## K2O7P2Sr [#14]
r²SCAN results
electric field gradient (EFG) V_zz at strontium nuclei: 2.29 ×10²¹ V/m²
electric field gradient asymmetry η at the strontium nucleus: 0.77
Sr quadrupolar coupling constant C_Q (absolute value): 16.9 MHz
highest NQR transition frequency for Sr: 2.68 MHz

## AlB4Pu [#55]
r²SCAN results
number of electrons in occupied 2p states per B atom: 2.4
occupied B 2p band center relative to the Fermi level: -4.31 eV

## Cl4KMn [#15]
r2SCAN+U+rVV10 results
volume: 29 Å^3/atom

## C7H7IO [Pca21]
HSE results
calculated energy band gap: 4.4 eV

## monostrontium ruthenate(110) surface [#8], outermost layer Sr, subsurface O and 2 O and, on the other side, outermost layer Sr, subsurface O and Sr
r²SCAN results
mean surface excess energy per unit area: 0.84 J m-2
isotropic part of the mean tensile surface stress: -0.2 N/m

## FeLa4Sb2Se10 [#57]
r2SCAN+rVV10 results
electron effective mass along c: 0.78 m_0
electron effective mass along the b axis: 6.2 m_0
electron effective mass m_e* along the a direction: 7.6 m_0

## Ir3Ni7Si4 [#12]
r²SCAN results
volume-normalized absorption cross section of a small nanosphere in water (400–700 nm): 16 μm²/μm³
volume-normalized absorption cross section of a small nanosphere in water (700–1350 nm): 4.5 μm²/μm³

## As2KTa [#122], (001)-plane biaxial strain: +1.6%, cell clamped out of plane
r²SCAN results
E(ε) − E(0): 3.256 meV/atom
average in-plane stress (tensile positive): 0.922 GPa

## ErBi2O4Cl [P4/mmm], N on O's site
r2SCAN with HSE06 band edges results
ZPL for capture of a valence-band hole (initial charge state -1): 1.41 eV
reorganization energy for hole capture by the q = -1 defect: 0.91 eV
mean energy of the phonons coupled to hole capture by a centre of charge -1: 26 meV
lower limit of the Huang-Rhys parameter for hole capture at q = -1: 34.7
classical nonradiative hole-trapping barrier (defect charge -1 before capture): 0.07 eV

## Bi2O9Si3 [#176]
HSE results
ε_inf: 3.29
refractive index: 1.81
birefringence: 0.051
normal-incidence reflectivity from ε_∞: 0.083
α_e: 19.9 Å³ per formula unit

## AuC2Sc [#38], same cell size and shape as ScNiC2
WC results
mean density of states in a window of roughly ±0.2 eV centred on E_F: 0.233 states/eV per atom
average electron speed at the Fermi level: 4.393 10⁵ m/s

## Hf4O [#221], zirconium on the hafnium site (Zr_{Hf}) (14-fold site), 1/32 substitution
r²SCAN results
mean density of states in a window of roughly ±0.4 eV centred on E_F: 0.669 states/eV per atom

## CuFrS4Sm2 [#63]
r2SCAN+rVV10 results
CBM effective mass: 0.61 m_0

## In4PSb3(11-20) surface [#160], 6.7 Å slab
HSE results
calculated minimum direct band gap: 1.120 eV

## HfSbTe [#129]
r2SCAN+D4 results
enthalpy of formation: -0.5 eV/atom

## O12PtSr4Zr3(100) surface [#2], outermost layer O, subsurface O and O, from the bulk band edges
r²SCAN results
surface electron affinity (EA): 3.2 eV